Computed values

CaIr2B2 in Fddd | HSE06 with spin–orbit coupling | intrinsic c-axis conductivity normalised by the relaxation time τ at 300 K 69 ×10¹⁸ per Ω m s | intrinsic c-axis conductivity normalised by the relaxation time τ at 600 K 72 ×10¹⁸ per Ω m s | intrinsic c-axis conductivity normalised by the relaxation time τ at 900 K 76 ×10¹⁸ per Ω m s